DFT results

AlSmSF4 [Amm2, orthorhombic] | r²SCAN+rVV10 | cell volume (Z = 22): 2144 Å³ | volume per atom: 13.92 Å³
In3P2As [Imm2, orthorhombic] | DFT (PBEsol) | cell volume: 315.3 Å³ | number of formula units Z: 2
RuWV4 [Cmmm, orthorhombic] | r²SCAN+D3(BJ) | cell volume: 160.5 Å³ | number of formula units Z: 2 | volume per atom: 13.37 Å³
Ag2NiSn [Pm] | DFT (PBE) | cell volume: 140.0 Å³ | number of formula units Z: 2
YCaB8 [Cmmm, orthorhombic] | r2SCAN meta-GGA | cell volume: 410.4 Å³ | number of formula units Z: 4 | volume per atom: 10.26 Å³
AlIn3Se6 [Pm, monoclinic] | r²SCAN+rVV10 | cell volume: 264.8 Å³ | number of formula units Z: 1
Cu4KAsS4 [P2_1, monoclinic] | rev-vdW-DF2 | cell volume (20 atoms): 387.2 Å³ | volume per atom: 19.36 Å³
HgAgClBr [P3m1, trigonal] | DFT (PBEsol) | cell volume (4 atoms): 119.5 Å³ | volume per atom: 29.88 Å³